Compound  Symmetry  Functional  Remark  Result
fluorite-type LuH2  Fm-3m  DFT (r2SCAN)  -  unit cell volume 124.5 Å³; number of atoms in the cell 12; volume per atom 10.37 Å³
hexagonal NaBe₆Sc₄Si₁₂O₃₆  P6/m  DFT (r2SCAN)  -  unit cell volume (Z = 1) 728.6 Å³; volume per atom 12.35 Å³
orthorhombic Li₅PS₄Cl₂  Amm2  DFT-LDA  -  unit cell volume (Z = 2) 415.8 Å³
InLi3O2  Cmme  r2SCAN+D4  -  unit cell volume (24 atoms) 333.4 Å³; volume per atom 13.89 Å³
orthorhombic ordered Zr₀.₅Ti₀.₅O₂  Pmmm  PET-MAD-S 1.6 (machine-learned potential)  -  unit cell volume 140.3 Å³; number of atoms in the cell 12
hexagonal Zr₃CoNi₂Al₃  P6̄2m  HISS  -  unit cell volume 139.8 Å³; number of formula units Z 1; volume per atom 15.53 Å³
Li2Cu3  I4/mmm  r2SCAN+rVV10  -  unit cell volume (10 atoms) 121.5 Å³; volume per atom 12.15 Å³
orthorhombic dilithium molybdate (Li₂MoO₄)  Cmcm  DFT (PBE)  -  unit cell volume (28 atoms) 342.4 Å³
Nb6SnBi  Pm-3  DFT (r2SCAN)  -  unit cell volume 151.5 Å³; number of formula units Z 1
V3Nb  P4/mmm  HISS+SOC  -  unit cell volume (Z = 1) 56.86 Å³
tetragonal WCo₂Ni  I4/mmm  hybrid DFT (HSE06)  -  unit cell volume 90.13 Å³; number of atoms in the cell 8
monoclinic BeMg₃S₄  Cm  DFT (PBEsol)  -  unit cell volume 323.7 Å³; number of atoms in the cell 16
orthorhombic Ge₂Sc  Fmmm  DFT-LDA  -  unit cell volume (Z = 4) 210.8 Å³
cubic MgMnIrPt  F4̄3m  hybrid DFT (HSE06)  not the ground state  unit cell volume 237.9 Å³; number of formula units Z 4; volume per atom 14.87 Å³
orthorhombic AgGaSnSe₄  Imma  DFT (r2SCAN)  -  unit cell volume (28 atoms) 685.3 Å³
Nb2O5  Pmmn  PET-MAD-S 1.6 (machine-learned potential)  -  unit cell volume (14 atoms) 196.3 Å³
trigonal Sn₃Pb₅Si₄  P3m1  DFT (PBEsol)  -  unit cell volume 347.8 Å³; number of formula units Z 1; volume per atom 28.98 Å³
monoclinic aluminium selenide (Al₂Se₃)  Cc  DFT (r2SCAN)  -  unit cell volume (Z = 4) 507.4 Å³; volume per atom 25.37 Å³
La2ScRuO6  Fm-3m  MACE-MPA-0 (machine-learned potential)  -  unit cell volume 520.9 Å³; number of atoms in the cell 40
orthorhombic trifluorosilane (SiHF₃)  Cmc2₁  r2SCAN+D3(BJ)  -  unit cell volume (Z = 4) 278.9 Å³
orthorhombic indium(I) selenide (In₂Se)  Cmcm  BEEF-vdW  -  unit cell volume (12 atoms) 369.4 Å³
CaZn4Se4Te  Imm2  WC  -  unit cell volume (20 atoms) 523.7 Å³
trigonal CaMgRu₂O₆  P312  DFT (r2SCAN)  not the ground state; doubtful  unit cell volume (10 atoms) 121.0 Å³
rhombohedral Sr₃NiRh  R3m  r2SCAN+rVV10  -  unit cell volume (hexagonal axes, Z = 3) 525.0 Å³
cubic nickel(II) selenide (NiSe)  Fm3̄m  DFT (PBEsol)  -  unit cell volume (8 atoms) 117.9 Å³
rock-salt AgBr  Fm-3m  DFT (PBE)  -  unit cell volume (8 atoms) 199.4 Å³; volume per atom 24.92 Å³
tetragonal RbScTiO₄  I4mm  DFT (r2SCAN)  -  unit cell volume 212.6 Å³; number of atoms in the cell 14
cubic neodymium hexaboride (NdB₆)  Pm3̄m  r2SCAN+D4  -  unit cell volume (7 atoms) 69.79 Å³
CeIrPH  P4/nmm  DFT (r2SCAN)  -  unit cell volume (8 atoms) 126.5 Å³
Ga3AlSeS5  Cm  PET-OMat-S (machine-learned potential)  -  unit cell volume (20 atoms) 464.7 Å³
monoclinic MgPt₃O₆  C2/m  hybrid DFT (HSE06)  -  unit cell volume (20 atoms) 245.2 Å³; volume per atom 12.26 Å³
tetragonal CClN  I4mm  MACE-MPA-0+D3(BJ) (machine-learned potential)  -  unit cell volume (6 atoms) 148.8 Å³; volume per atom 24.81 Å³